[r2SCAN+rVV10 with HSE06 band edges] Ag2Al2TeSe3 in C2, Se vacancy, site 4c at 0.25 0.27 0.71: FWHM at room temperature of the luminescence from hole capture by a centre of charge -1 = 0.27 eV
[r²SCAN] InZrS2 in R3m: Bader volume averaged over In sites = 29.4 Å^3, Bader volume averaged over Zr sites = 12.6 Å^3, Bader volume averaged over S sites = 26.0 Å^3
[r²SCAN] tetragonal Pt2CoGa in I4/mmm, #139: interband ε2 at 0.5 eV = 15, interband ε2 at 0.75 eV = 20, interband ε2 at 1 eV = 22, interband ε2 at 1.25 eV = 21, interband ε2 at 1.5 eV = 23, interband ε2 at 2 eV = 22
[r²SCAN] orthorhombic La3Mg2Au3In in Amm2, #38: elastic constant C11 = 91.6 GPa, elastic constant C12 = 62.0 GPa, elastic constant C13 = 60.7 GPa, elastic constant C22 = 91.0 GPa, elastic constant C23 = 44.4 GPa, elastic constant C33 = 93.1 GPa
[PET-OMat-S (machine-learned potential)] Ni2CuSn in F-43m: wavenumber of the lowest-lying optical phonon at the Brillouin zone centre (negative if imaginary) = 152.2 1/cm
[r²SCAN] Ba2HoRuO6 in Fm-3m, (111) surface, ending in half a plane of Ho over BaO3: outward displacement of the outermost Ho atoms relative to the slab centre = -0.21 Å
[r²SCAN] monoclinic BAl3N2As2 in Cm, #8 (remark: without LO-TO splitting): maximum zone-center phonon frequency (no LO-TO splitting) = 773 1/cm
[r²SCAN] Sr2ZnPtO6 in C2/m: nearest-neighbour Pt–O distance = 1.95 Å, nearest-neighbour Zn–O distance = 2.04 Å, nearest-neighbour Sr–O distance = 2.50 Å